Simulation summary

compound & space group & method & result \\
\hline
Pd4Mg3Al & Im-3m, cubic & DFT (PBEsol) & volume of the unit cell (Z = 2) 240.8 Å³ \\
SrZn2As2 & P-3m1, trigonal & DFT (r2SCAN) & unit cell volume 111.9 Å³; number of atoms in the cell 5 \\
ZrCu2Ga & P6_3/mmc, hexagonal & DFT (PBEsol) & unit cell volume (8 atoms) 118.8 Å³ \\
KBaGaF6 & P312 & DFT (r2SCAN) & cell volume 158.9 Å³; number of atoms in the cell 9; volume per atom 17.66 Å³ \\
Dy2AuAl6Si4 & R-3m, rhombohedral & DFT (r2SCAN) & unit-cell volume (hexagonal axes, Z = 3) 761.7 Å³; volume per atom 19.53 Å³ \\
B2NP & P-6m2, hexagonal & rev-vdW-DF2 & unit cell volume 49.32 Å³; number of formula units Z 1 \\
TiZn2 & P-3m1, trigonal & PET-OMAD-S (machine-learned potential) & cell volume V (Z = 2) 86.47 Å³; volume per atom 14.41 Å³ \\
LaAuSb2 & P4/nmm, tetragonal & PET-OMat-S (machine-learned potential) & unit-cell volume 211.7 Å³; number of atoms in the cell 8 \\
Hf3C2N & Immm, orthorhombic & DFT (PBEsol) & conventional cell volume (Z = 2) 143.1 Å³ \\
Y3NbO7 & Cmcm & DFT (PBE) & conventional cell volume 584.1 Å³; number of formula units Z 4 \\
n = 2 Ruddlesden–Popper Sr3Ti2O7 & - & vdW-DF3-opt2 & cell volume 309.1 Å³; number of formula units Z 2 \\
LaPdPb2 & Cmcm, orthorhombic & r2SCAN+SOC & unit cell volume 436.9 Å³; number of atoms in the cell 16 \\
LiMgH3 & Pnma, orthorhombic & DFT (r2SCAN) & cell volume V 185.0 Å³; number of formula units Z 4 \\
SmMgTl & P-62m, hexagonal & DFT (r2SCAN) & conventional cell volume (Z = 3) 236.7 Å³; volume per atom 26.30 Å³ \\
Sn2SeTe & C2/m, monoclinic & DFT (LDA) & cell volume 447.5 Å³; number of formula units Z 4; volume per atom 27.97 Å³ \\
Ta2W2Mo & I4mm, tetragonal & optB86b-vdW & unit cell volume (Z = 2) 165.3 Å³ \\
InAlN2 & P3m1 & PET-OMAD-S (machine-learned potential) & cell volume 51.68 Å³; number of atoms in the cell 4; volume per atom 12.92 Å³ \\
CsRbPtC2 & P3m1, trigonal & DFT (r2SCAN) & unit cell volume (Z = 1) 139.4 Å³; volume per atom 27.87 Å³ \\
ZrNb2Se4Te2 & P3m1, trigonal & r2SCAN+rVV10+SOC & cell volume V 222.3 Å³; number of formula units Z 1 \\
KCN5O2 & Cc, monoclinic & DFT (r2SCAN) & unit-cell volume (Z = 4) 497.3 Å³; volume per atom 13.81 Å³ \\
TaMoW2B2 & Cmmm & DFT (r2SCAN) & conventional cell volume 301.7 Å³; number of formula units Z 4 \\
strontium carbonate & R32, rhombohedral & DFT (PBEsol) & cell volume (hexagonal axes) 215.3 Å³; number of formula units Z 3 \\
In2PAs & Pmn2_1, orthorhombic & PET-OMat-S (machine-learned potential) & unit cell volume 224.0 Å³; number of formula units Z 2 \\
Si(OH)4 & I-4, tetragonal & r2SCAN+rVV10 & conventional cell volume (18 atoms) 176.2 Å³ \\
arsenic monosulfide & Fm-3m, cubic & DFT (LDA) & unit cell volume (Z = 4) 144.0 Å³ \\
Sr3Te2Se & Immm, orthorhombic & r2SCAN+rVV10 & unit-cell volume (Z = 2) 417.6 Å³; volume per atom 34.80 Å³ \\
Ru2NiPdP2 & P-4m2, tetragonal & DFT (r2SCAN) & unit-cell volume (6 atoms) 81.33 Å³ \\
Sn2MoO6 & P4_2/mnm, tetragonal & HSEsol & unit-cell volume (18 atoms) 208.4 Å³; volume per atom 11.58 Å³ \\
ScGaN2 & R-3m, rhombohedral & DFT (PBEsol) & unit-cell volume (hexagonal axes) 123.2 Å³; number of formula units Z 3 \\
InCu7O4 & C2/m, monoclinic & DFT (PBEsol) & cell volume 332.9 Å³; number of formula units Z 2 \\
Al3InAs4 & P-43m, cubic & PET-OMat-S+D3(BJ) (machine-learned potential) & unit cell volume 192.5 Å³; number of formula units Z 1 \\
ZrSnPt2Se8 & P1, triclinic & rev-vdW-DF2 & volume of the conventional unit cell (24 atoms) 569.9 Å³; volume per atom 23.75 Å³ \\